According to DFT-HSE06, In3Al2AsSb4 in #160 has a computed band gap of 0.31 eV.
At the DFT-r2SCAN level, Ca2Pt3Rh in #166 shows a formation energy of -0.92 eV per atom.
At the DFT-PBEsol level, Mn4PdFe in #38 (remark: doubtful) shows a density of 9.506 g/cm³, a mean distance to the nearest neighbour of 2.431 Å, a lattice constant a of 4.004 Å, a lattice constant b of 2.528 Å, a lattice constant c of 13.19 Å and a mean distance from the Fe site to its 12 nearest neighbours of 2.535 Å.
At the DFT-r2SCAN level, LiMg4V3O12 in #122 shows a mean Bader basin volume (Li) of 3.7 Å³, a mean Bader basin volume (Mg) of 4.7 Å³, a mean Bader basin volume (V) of 7.2 Å³ and a mean Bader basin volume (O) of 14.8 Å³.
According to HSE06 + SOC, holes in the valence band of ZnPdF6 in #148 has a highest power factor over relaxation time (300 K) of 19 ×10¹⁰ W/(m K² s), a highest power factor over relaxation time (600 K) of 23 ×10¹⁰ W/(m K² s) and a highest power factor over relaxation time (900 K) of 22 ×10¹⁰ W/(m K² s).
According to DFT-r2SCAN, La3Ag2Zn in P4/mmm has an absorption of a small sphere in water (400 to 700 nm) of 25 μm²/μm³ and an absorption of a small sphere in water (700 to 1350 nm) of 6.0 μm²/μm³.
At the DFT-r2SCAN level, the (010) surface plane of Ca2LaRh in #63 (terminated by La over 2 Ca) shows an outer atoms move out from slab middle (La) of -0.01 Å.
According to DFT-r2SCAN, SrAg2Ga3 in Cmcm has a nearest neighbours (Ga–Ga) of 2.56 Å, a nearest neighbours (Ag–Ga) of 2.62 Å and a nearest neighbours (Sr–Ga) of 3.37 Å.
According to DFT-r2SCAN, MnCo3 in #71 has a log moment slope with log volume of 0.43 and a hydrostatic bulk modulus of 180 GPa.
According to r²SCAN+rVV10, LaCu2(0001) with an Ir(111) overlayer has a work of separation of 3.86 J/m², a shortest distance across of 2.45 Å and a contact potential of 1.22 eV.
According to DFT-r2SCAN, V3S in #133 has a rms displacement along one axis at 0 K (V) of 0.040 Å and a rms displacement along one axis at 0 K (S) of 0.044 Å.
At the r²SCAN+rVV10 level, C16H14N4O2 in #2 shows an electrons per atom (filled shells, C 2p) of 2.7, a band centre from the valence band top (filled shells, C 2p) of -5.30 eV, an electrons per atom (filled shells, H 1s) of 0.7, a band centre from the valence band top (filled shells, H 1s) of -6.41 eV, an electrons per atom (filled shells, O 2p) of 4.7 and a band centre from the valence band top (filled shells, O 2p) of -4.69 eV.
According to PET-OMat-S (machine-learned potential), MnRu2As in #225 has a shear modulus (Hill average) of 75.44 GPa, a Young's modulus (Hill average) of 200.4 GPa, an elastic constant C11 of 286.1 GPa, an elastic constant C12 of 148.9 GPa, an elastic constant C44 of 80.36 GPa and a Poisson's ratio (Hill average) of 0.328.
At the DFT (LDA) level, GaAl3As3Sb in P3m1 (-2.4% biaxial strain in the (0001) plane) (remark: doubtful: the gap is so narrow that the bands may be crossed or inverted) shows a computed smallest direct gap of 0.125 eV.
At the DFT-HSE06 level, the (10-1) surface plane of YZr4O9 in #1 (terminated by 2 O over 2 O and Zr, from the bulk band edges) shows a surface electron affinity of 2.66 eV.
According to HSE06 + SOC, electrons in Ca3MoO6 in C2/m has a Seebeck coefficient at 600 K (doping 1e+18 per cm³) of -709 μV/K, a Seebeck coefficient at 600 K (doping 1e+19 per cm³) of -511 μV/K, a Seebeck coefficient at 600 K (doping 1e+20 per cm³) of -318 μV/K and a Seebeck coefficient at 600 K (doping 1e+21 per cm³) of -152 μV/K.
At the DFT-r2SCAN level, ZrPdZn in #63 shows a shear modulus of 45.4 GPa, a Young's modulus of 123 GPa, a Poisson ratio of 0.36, a density of 8.44 g/cm³, a hydrostatic bulk modulus of 142 GPa and a universal anisotropy index of 0.85.
According to MACE-MPA-0 (machine-learned potential), BiSbSe3 in Cc (remark: doubtful: it relaxed to a cell whose proportions differ from the given one's by over 8%) has a formation energy of -0.26 eV per atom.
At the DFT-r2SCAN level, an isolated Rh solute atom in Pd3S in #63 (remark: it replaces Pd; with a chemical potential of -0.06 eV for the replaced atom) shows a heat of solution from its element of 0.26 eV.
According to r²SCAN+rVV10, Ba2AgBi3 in #25 has a shear modulus of 7.2 GPa, a Young's modulus of 20.4 GPa, a Poisson ratio of 0.40, a density of 7.64 g/cm³, a hydrostatic bulk modulus of 32.9 GPa and a universal anisotropy index of 19.
At the DFT-r2SCAN level, Fe5Rh6Ge in #10 shows a states at the Fermi level per eV per atom of its element (Fe 3d) of 0.43, a states at the Fermi level per eV per atom of its element (Rh 4d) of 0.16, a states at the Fermi level per eV per atom of its element (Ge 4s) of 0.021 and a states at the Fermi level per eV per atom of its element (Ge 4p) of 0.15.
According to LAK, YIr2GeP in #107 has a computed band gap of 0.00 eV.
According to DFT-r2SCAN, Ti5Ga2Ge in I4/mcm has a mean Bader charge (Ti) of 1.02 e, a mean Bader charge (Ga) of -1.55 e and a mean Bader charge (Ge) of -1.96 e.
According to r²SCAN+rVV10, SrCa2ScSe4 in P2/m has a width of hyperbolic range of 0.18 eV and a mean interband ε2 from 800 to 2500 nm of 1.2.
According to r²SCAN+rVV10, ZrAs2O5 in #15 has a density of 4.91 g/cm³ and a cohesive energy of 5.44 eV/atom.
According to r²SCAN+rVV10, a sheet of Hf2TaSe6 in R-3 (3 layers) has a work function of 5.03 eV.
According to r²SCAN+rVV10, Tl2RhBr6 in #225 has a magnetic moment of 0.11 μB per atom.
According to DFT-r2SCAN, TiNiZn in #63 has a bulk modulus of 155 GPa.
According to r²SCAN+rVV10, αII-VO(PO4) has an energy above hull of 0.0 meV/atom, a cohesive energy of 5.72 eV/atom and a density of 3.51 g/cm³.
At the r²SCAN+rVV10 level, NaTlHgCl4 in P21/m shows a field gradient Vzz (Na) of -0.68 ×10²¹ V/m², a field gradient's asymmetry (Na) of 0.03, a quadrupole coupling size (Na) of 1.71 MHz, a highest NQR line (Na) of 0.856 MHz, a field gradient Vzz (Tl) of -7.89 ×10²¹ V/m² and a field gradient's asymmetry (Tl) of 0.68.
According to DFT-r2SCAN, BaMg4Zn in #51 has a permittivity at 633 nm (ε1) of -13 and a permittivity at 633 nm (ε2) of 23.
At the DFT-r2SCAN level, Sc3BO6 in #36 shows a vibrational free energy (50 K) of 84 meV/atom, a vibrational free energy (100 K) of 83 meV/atom, a vibrational free energy (200 K) of 78 meV/atom, a vibrational free energy (298 K) of 67 meV/atom, a vibrational free energy (600 K) of 0.0 meV/atom and a vibrational free energy (1000 K) of -141 meV/atom.